First-principles data

ScIn2 in I41/amd
functional: DFT-r2SCAN
Im ε_inter at ħω = 0.5 eV: 89
Im ε_inter at ħω = 0.75 eV: 55
Im ε_inter at ħω = 1 eV: 37
Im ε_inter at ħω = 1.25 eV: 30
Im ε_inter at ħω = 1.5 eV: 33
Im ε_inter at ħω = 2 eV: 25

Y3RhIr2In3 in P-62m
functional: DFT-r2SCAN
Im ε_inter at ħω = 3 eV: 15
Im ε_inter at ħω = 5 eV: 8.0

TaRhPt2 in Amm2
functional: DFT-r2SCAN
Im ε_inter at ħω = 3 eV: 31
Im ε_inter at ħω = 5 eV: 11

K5(CN2)3 in Im-3m
functional: DFT-r2SCAN
Im ε_inter at ħω = 3 eV: 0.00
Im ε_inter at ħω = 5 eV: 0.11

La3NiSn in P63/mmc
functional: DFT-r2SCAN
Im ε_inter at ħω = 3 eV: 16
Im ε_inter at ħω = 5 eV: 6.4

La2Pd4Al3Ge in P-4m2
functional: DFT-r2SCAN
Im ε_inter at ħω = 3 eV: 6.2
Im ε_inter at ħω = 5 eV: 6.6

MnCo2 in I4/mmm
functional: DFT-r2SCAN
Im ε_inter at ħω = 3 eV: 18
Im ε_inter at ħω = 5 eV: 6.8

Mg6Rh5Bi in Immm
functional: DFT-r2SCAN
Im ε_inter at ħω = 0.5 eV: 69
Im ε_inter at ħω = 0.75 eV: 52
Im ε_inter at ħω = 1 eV: 45
Im ε_inter at ħω = 1.25 eV: 36
Im ε_inter at ħω = 1.5 eV: 26
Im ε_inter at ħω = 2 eV: 16

Sr8P5Se in I-4
functional: r2SCAN+rVV10
Im ε_inter at ħω = 0.5 eV: 11
Im ε_inter at ħω = 0.75 eV: 6.0
Im ε_inter at ħω = 1 eV: 2.0
Im ε_inter at ħω = 1.25 eV: 0.49
Im ε_inter at ħω = 1.5 eV: 0.27
Im ε_inter at ħω = 2 eV: 0.09

PtCu3 in Pm-3m
functional: DFT-r2SCAN
Im ε_inter at ħω = 0.5 eV: 11
Im ε_inter at ħω = 0.75 eV: 15
Im ε_inter at ħω = 1 eV: 34
Im ε_inter at ħω = 1.25 eV: 30
Im ε_inter at ħω = 1.5 eV: 25
Im ε_inter at ħω = 2 eV: 18

Sc2BiTe in Pbcm
functional: r2SCAN+rVV10
Im ε_inter at ħω = 0.5 eV: 6.8
Im ε_inter at ħω = 0.75 eV: 9.9
Im ε_inter at ħω = 1 eV: 9.9
Im ε_inter at ħω = 1.25 eV: 9.8
Im ε_inter at ħω = 1.5 eV: 11
Im ε_inter at ħω = 2 eV: 10

YPt2Ge2 in P4/nmm
functional: DFT-r2SCAN
Im ε_inter at ħω = 3 eV: 10
Im ε_inter at ħω = 5 eV: 7.8

Pd6SnAs in P4/mmm
functional: DFT-r2SCAN
Im ε_inter at ħω = 3 eV: 13
Im ε_inter at ħω = 5 eV: 6.4

Ba3Cu9Zn2 in Immm
functional: DFT-r2SCAN
Im ε_inter at ħω = 0.5 eV: 75
Im ε_inter at ħω = 0.75 eV: 49
Im ε_inter at ħω = 1 eV: 37
Im ε_inter at ħω = 1.25 eV: 27
Im ε_inter at ħω = 1.5 eV: 21
Im ε_inter at ħω = 2 eV: 10

TiTaC in P3m1
functional: DFT-r2SCAN
Im ε_inter at ħω = 3 eV: 15
Im ε_inter at ħω = 5 eV: 11

La2Pt3Ge in Fmmm
functional: DFT-r2SCAN
Im ε_inter at ħω = 3 eV: 15
Im ε_inter at ħω = 5 eV: 8.5

Sc3Ni2Ga in P4/mmm
functional: DFT-r2SCAN
Im ε_inter at ħω = 0.5 eV: 44
Im ε_inter at ħω = 0.75 eV: 33
Im ε_inter at ħω = 1 eV: 18
Im ε_inter at ħω = 1.25 eV: 15
Im ε_inter at ħω = 1.5 eV: 11
Im ε_inter at ħω = 2 eV: 13

La3Cu3Zn8 in Immm
functional: DFT-r2SCAN
Im ε_inter at ħω = 3 eV: 9.0
Im ε_inter at ħω = 5 eV: 7.6

Zr5Pb3 in P63/mcm
functional: DFT-r2SCAN
Im ε_inter at ħω = 3 eV: 12
Im ε_inter at ħω = 5 eV: 12

SrNi2Ir in Pmmn
functional: DFT-r2SCAN
Im ε_inter at ħω = 0.5 eV: 82
Im ε_inter at ħω = 0.75 eV: 28
Im ε_inter at ħω = 1 eV: 28
Im ε_inter at ħω = 1.25 eV: 28
Im ε_inter at ħω = 1.5 eV: 26
Im ε_inter at ħω = 2 eV: 18

Ni7AlP2 in I4/mmm
functional: DFT-r2SCAN
Im ε_inter at ħω = 0.5 eV: 44
Im ε_inter at ħω = 0.75 eV: 37
Im ε_inter at ħω = 1 eV: 48
Im ε_inter at ħω = 1.25 eV: 43
Im ε_inter at ħω = 1.5 eV: 33
Im ε_inter at ħω = 2 eV: 19

Ni6Si2P in P-62m
functional: DFT-r2SCAN
Im ε_inter at ħω = 3 eV: 11
Im ε_inter at ħω = 5 eV: 7.9

YPd6P4 in P-6m2
functional: DFT-r2SCAN
Im ε_inter at ħω = 0.5 eV: 74
Im ε_inter at ħω = 0.75 eV: 47
Im ε_inter at ħω = 1 eV: 42
Im ε_inter at ħω = 1.25 eV: 28
Im ε_inter at ħω = 1.5 eV: 18
Im ε_inter at ħω = 2 eV: 13

Ti4CoCu in P4/mmm
functional: DFT-r2SCAN
Im ε_inter at ħω = 0.5 eV: 63
Im ε_inter at ħω = 0.75 eV: 47
Im ε_inter at ħω = 1 eV: 35
Im ε_inter at ħω = 1.25 eV: 36
Im ε_inter at ħω = 1.5 eV: 32
Im ε_inter at ħω = 2 eV: 29